Simulation summary

compound	symmetry	case	experiment	functional	remark	result
thorium nitride chloride	P4/nmm	-	-	r²SCAN	-	mean on site force constant (Th) 268 N/m; mean on site force constant (N) 202 N/m; mean on site force constant (Cl) 54 N/m
SrZr4(AsO4)6	R-3	Al on Zr's site, site 6c at 0 0 0.15	-	r2SCAN with HSE06 band edges	further charges may be stable	zero phonon line (electron capture at charge 0) 4.61 eV; relaxation energy (electron capture at charge 0) 1.66 eV; mean phonon energy (electron capture at charge 0) 66 meV; lower bound on the Huang Rhys factor (electron capture at charge 0) 25.2; classical barrier to nonradiative capture (electron capture at charge 0) 1.31 eV; emission peak if radiative (electron capture at charge 0) 2.95 eV
Co$_2$Te$_2$BrCl	Pmm2	-	-	r2SCAN+rVV10	-	electrons per atom (filled shells, Co 3d) 7.8; band centre from the Fermi level (filled shells, Co 3d) -1.30 eV; electrons per atom (filled shells, Te 5s) 1.8; band centre from the Fermi level (filled shells, Te 5s) -11.46 eV; electrons per atom (filled shells, Te 5p) 4.1; band centre from the Fermi level (filled shells, Te 5p) -3.31 eV
NiAlGe$_2$	Cmce	-	-	r²SCAN	-	calculated band gap 0.0 eV
Magnéli phase W$_{10}$O$_{29}$	-	(001) surface, outermost layer O, subsurface O, WO, O, O, W, O and O	-	r²SCAN	-	tensile surface stress averaged over directions 0.7 N/m
RbIrS$_2$	R$\bar{3}$m	fixed KIrS$_2$ cell	-	r²SCAN	-	lowest optical phonon at the zone centre (negative if imaginary) 92.85 cm⁻¹; mean electronic relative permittivity 8.085; long-wavelength refractive index (mean over directions) 2.843
BaSc4O6	Cmcm	-	-	r²SCAN	-	plasma frequency 2.69 eV; rms Fermi velocity 2.89 ×10⁵ m/s; resistivity times mean free path 22.5 ×10⁻¹⁶ Ω m²; lowest plasma frequency 1.57 eV; highest plasma frequency 3.55 eV; resistivity times mean free path along best axis 14.1 ×10⁻¹⁶ Ω m²
AgCuSe2	P42/ncm	-	-	HSE06	-	calculated band gap 0.8 eV
CaPt$_4$Ge$_2$	P4$_2$/mnm	-	-	r²SCAN	-	field gradient Vzz (Ca) 1.83 ×10²¹ V/m²; field gradient's asymmetry (Ca) 0.40; quadrupole coupling size (Ca) 1.81 MHz; highest NQR line (Ca) 0.381 MHz; field gradient Vzz (Ge) 5.85 ×10²¹ V/m²; field gradient's asymmetry (Ge) 0.24
thortveitite (Sc2Si2O7)	C2/m	-	-	r²SCAN	-	electron effective mass 2.20 electron masses
dicobalt boride	Fddd	-	Co2B (I4/mcm): band gap = 0 eV (a metal, no gap)	r²SCAN	-	calculated band gap 0.0 eV
ZnGa2SiAs4	I-42m	Zn on Ga's site	-	r2SCAN with HSE06 band edges	-	transition level above valence band (0/-1) 0.02 eV; transition level below conduction band (0/-1) 1.66 eV
Nb$_6$Mo$_2$Ga	P$\bar{3}$m1	-	-	r²SCAN	-	mean Bader basin volume (Nb) 16.4 Å³; mean Bader basin volume (Mo) 19.4 Å³; mean Bader basin volume (Ga) 16.7 Å³
alpha-BeI2	Ibam	at 300 K	-	r2SCAN+rVV10	-	lattice thermal conductivity 1.5 W/(m K); isotopically pure lattice thermal conductivity 1.5 W/(m K); lattice thermal conductivity in 100 nm grains 1.3 W/(m K); lattice thermal diffusivity 1.3 mm²/s; isochoric heat capacity 1.10 MJ/(m³ K); heat capacity weighted anharmonic linewidth percent of frequency 2.7
Zr$_6$AlSn$_2$	P$\bar{6}$2m	-	-	r²SCAN	-	width of hyperbolic range 0.00 eV; mean interband ε2 from 800 to 2500 nm 29
TiCo3Ir2Al2	P-4m2	-	-	r²SCAN	-	states at Fermi level with spin-orbit coupling 0.29 per eV per atom; cohesive energy with spin-orbit coupling 5.43 eV/atom